DFT (PBEsol) run on orthorhombic Mo1 P1 Rh1 [Pnma], compare: mixture finished: PBEsol equilibrium volume = 13.33 Å^3/atom, formation energy calculated with the PBEsol functional = -0.697 eV/atom
DFT (PBEsol) run on hexagonal Ag1 Mg6 Zn3 [P63mc], compare: mixture finished: PBEsol equilibrium volume = 19.13 Å^3/atom, formation energy calculated with the PBEsol functional = -0.084 eV/atom